Calculated properties

Crystal & Symmetry & Theory & Result \\
\hline
MnFe$_3$Ga$_4$ & R3 & PET-OMat-S (machine-learned potential) & unit cell volume (hexagonal axes) 324.3 Å³; number of atoms in the cell 24 \\
AlBPSb & P3m1 & PBEsol+D3 & unit cell volume (Z = 1) 77.14 Å³ \\
Zn$_2$SbBF$_4$ & Pna2$_1$ & r2SCAN+rVV10 & unit cell volume 561.9 Å³; number of atoms in the cell 32 \\
LiAl$_3$ & P6$_3$/mmc & PBEsol & unit cell volume (8 atoms) 128.4 Å³ \\
SrAl$_2$SiSn & P3m1 & r²SCAN & unit cell volume 126.2 Å³; number of atoms in the cell 5 \\
LiAgTa$_2$O$_6$ & R32 & PET-OMat-S (machine-learned potential) & conventional cell volume (hexagonal axes, Z = 3) 353.0 Å³; volume per atom 11.77 Å³ \\
Au2Pb & Fd-3m & revPBE & unit cell volume (Z = 8) 549.4 Å³ \\
YNiGe$_3$ & Cmmm & r²SCAN & volume of the unit cell (20 atoms) 358.0 Å³; volume per atom 17.90 Å³ \\
rutile-type ruthenium dioxide & - & GFN1-xTB (tight binding) & conventional cell volume (6 atoms) 63.30 Å³ \\
tetragonal hafnium oxide & - & revTPSS & cell volume V 65.89 Å³; number of formula units Z 2; volume per atom 10.98 Å³ \\
MnPd$_2$ & Pnma & r²SCAN & unit cell volume (Z = 4) 178.2 Å³; volume per atom 14.85 Å³ \\
sodium lutetium fluoride & I4/mcm & r²SCAN & unit cell volume 304.3 Å³; number of formula units Z 4 \\
ZrTaSi$_2$ & Pmn2$_1$ & PBEsol & volume of the unit cell 129.7 Å³; number of formula units Z 2 \\
SrPtAs & I4$_1$md & PET-MAD-S 1.6 (machine-learned potential) & volume of the conventional unit cell (Z = 4) 280.7 Å³ \\
fcc iridium & - & PBEsol & cell volume V 56.23 Å³; number of atoms in the cell 4 \\
Zr$_2$CrN & P6$_3$/mmc & MACE-MPA-0 (machine-learned potential) & volume of the conventional unit cell (8 atoms) 128.1 Å³ \\